Computed values

Formula  Space group  Case  Method  Result
W6Fe7  R-3m  double counting: fixed, bands: r2scan, kelvin: 600  r2SCAN+DMFT at 600 K with a fixed double counting  resistivity's change with a tenth of the assumed scattering rate 32 %; paramagnet's electronic thermal conductivity at 600 K by DMFT 19.6 W/(m K)
Zr2Ir5Al  Pbam  193Ir Mössbauer resonance  r²SCAN  mean isomer shift against Ir metal 0.37 mm/s
SrPdFeAl5  Imm2  -  vdW-DF2  magnetic moment 0.18 μB/atom
RbTaSI2Cl2  C2  -  PBEsol  hole mass (harmonic mean over directions) 1.788 m_e; shear modulus (Hill average) 5.36 GPa; Young's modulus (Hill average) 13.02 GPa; highest zone-centre vibration of the computed cell 441.0 cm⁻¹; Poisson's ratio (Hill average) 0.215; longitudinal speed of sound in a polycrystal 1.846 km/s
SrSb3  C2/m  -  r2SCAN+rVV10  elastic constant (C44) 10.0 GPa; elastic constant (C55) 25.2 GPa; elastic constant (C66) 29.2 GPa; elastic constant (C15) 3.6 GPa; elastic constant (C25) 0.9 GPa; elastic constant (C35) 7.3 GPa
Co4Ni3(0001) surface  P6_3/m  4.0 Å thick layer  HSEsol  calculated band gap 0.00 eV
Ca3CuFe2O7  Pmc21  -  r2SCAN+U  shear modulus 55 GPa; Young's modulus 144 GPa
Sr2Pd3As3  Immm  -  r²SCAN  formation energy -0.95 eV/atom